Simulation summary

* CaPdGa3 (I4mm): r²SCAN enthalpy of formation -0.62 eV per atom
* Sn4GeSe5 (I4): SevenNet-l3i5 (machine-learned potential) enthalpy of formation -0.39 eV per atom
* LaYSiN2O2 (P3m1): PBEsol enthalpy of formation -1.96 eV per atom
* In3BAl2Sb6 (Pmm2): PET-MAD-S 1.6 (machine-learned potential) enthalpy of formation -0.05 eV per atom
* WCr (P4/nmm): r2SCAN+rVV10 (remark: doubtful: it includes the strain energy of another functional's geometry) enthalpy of formation 0.22 eV per atom
* Zr4NbTe4 (I4/m): r²SCAN enthalpy of formation -0.93 eV per atom
* MnPd5Ga (P4/mmm): r²SCAN enthalpy of formation -0.42 eV per atom
* W2C (Pbcn): PBEsol enthalpy of formation -0.09 eV per atom [experiment: W2C (P-3m1): formation enthalpy -26.4 kJ/mol (298 K)]
* Zr2Sn2FeNi (P4212): PET-OMat-S (machine-learned potential) enthalpy of formation -0.41 eV per atom
* NaCuBrI (P3m1): TM (remark: doubtful: it includes the strain energy of another functional's geometry) enthalpy of formation -0.84 eV per atom
* Mg2HgZn2Te5 (R3m): r²SCAN enthalpy of formation -0.66 eV per atom
* Ba12Zn6Al (Im-3): r²SCAN enthalpy of formation -0.11 eV per atom
* AlO(OH) (Pmn21): r2SCAN+rVV10 enthalpy of formation -2.53 eV per atom [experiment: Al2O3(H2O) (phase not stated): formation enthalpy -471 kcal/mol (298 K)]
* BaMn2Sb2 (I4/mmm): r²SCAN enthalpy of formation -0.75 eV per atom
* AgSn2 (I4/mcm): HSE06 (remark: doubtful: it includes the strain energy of another functional's geometry) enthalpy of formation 0.10 eV per atom
* ScMg2Hf (P4mm): r²SCAN enthalpy of formation -0.03 eV per atom
* Mg4GeSiO8 (F-43m): r²SCAN enthalpy of formation -2.79 eV per atom
* ZnAl (P63/mmc): r²SCAN enthalpy of formation 0.03 eV per atom
* NaGeSbO5 (Pna21): r²SCAN enthalpy of formation -1.78 eV per atom
* Pt3Zn3Ga (R-3m): r²SCAN enthalpy of formation -0.53 eV per atom
* Mn5Sn(PO4)6 (P1): r2SCAN+U enthalpy of formation -2.30 eV per atom
* La2RhGe3 (P6/mmm): r²SCAN enthalpy of formation -0.97 eV per atom
* RbKNaFeF6 (F-43m): r2SCAN+U enthalpy of formation -2.97 eV per atom
* Sc8Si2N2Se3S (C2/m): BEEF-vdW enthalpy of formation -1.34 eV per atom